DFT results

SrMgAgAuZn (C2); GGA-PBEsol; cell volume V 219.7 Å³; number of atoms in the cell 10
Mn2Pt3Pd3 (#1); PET-OMat-S (machine-learned potential) (remark: doubtful); cell volume V (Z = 1) 121.5 Å³; volume per atom 15.18 Å³
Pb31VSe32 (#221); r²SCAN+rVV10; cell volume V 1834 Å³; number of formula units Z 1
SbF3 (#40); optB86b-vdW; cell volume V 255.7 Å³; number of atoms in the cell 16
V4Nb2MoWSe16 (#38); rVV10; cell volume V (48 atoms) 1038 Å³
Lu2BeO4 (I4/mmm); r²SCAN; cell volume V (14 atoms) 153.2 Å³
Ta6OsRu (C2/m); optPBE-vdW; cell volume V 547.8 Å³; number of formula units Z 4
Ga4NPAs2 (P-4m2); SCAN; cell volume V (8 atoms) 150.6 Å³; volume per atom 18.83 Å³
MgAl2TiO6 (#146); rigid-ion Morse (force field); cell volume V (hexagonal axes, 30 atoms) 281.5 Å³
InGa2Al2P5 (#160); r²SCAN; cell volume V (hexagonal axes) 641.6 Å³; number of formula units Z 3; volume per atom 21.39 Å³
TaW2 (#65); GGA-PBEsol; cell volume V (Z = 4) 194.6 Å³
Ce4GeTe3 (#139); r²SCAN+rVV10; cell volume V 513.1 Å³; number of formula units Z 2; volume per atom 32.07 Å³